DFT results

Sc3P2 in Pnma, neutral P vacancy, site 4c at 0.13 0.25 0.29, P-rich | DFT (r2SCAN) | unrelaxed formation energy E_f: 4.62 eV | net moment change: 0.0 μB
Ag6GeO4(SO4) in I41/amd, neutral O vacancy, site 16h at 0 0.04 0.82, O-rich | DFT (r2SCAN) | unrelaxed formation energy E_f: 2.77 eV | net moment change: 0.0 μB
stannite copper zinc tin sulphide, neutral Sn vacancy, Sn-rich growth conditions | DFT (r2SCAN) | unrelaxed formation energy E_f: 4.11 eV
Gd3YO6 in R-3, No. 148, neutral O vacancy, 18f site at (0.03, 0.22, 0.4), O-rich conditions | DFT (r2SCAN) | unrelaxed formation energy E_f: 6.93 eV | net moment change: 0.0 μB
BaCaGa4O8 in Imm2, neutral Ga vacancy, Ga-rich | DFT (r2SCAN) | unrelaxed formation energy E_f: 10.19 eV | net moment change: 1 μB
Ca2FeAlPO3 in P4/nmm, No. 129, neutral P vacancy, P-rich growth conditions | DFT (r2SCAN) | unrelaxed formation energy E_f: 3.74 eV | net moment change: 0.1 μB
Ca4Ti3O10 in Pbca, neutral O vacancy, site 8c at 0.07 0.52 0.57, O-rich | DFT (r2SCAN) | unrelaxed formation energy E_f: 6.59 eV | net moment change: 0.1 μB
ordered MgSe0.5S0.5 in R-3m, No. 166, neutral S vacancy, S-rich growth conditions | DFT (r2SCAN) | unrelaxed formation energy E_f: 4.85 eV | net moment change: 0.0 μB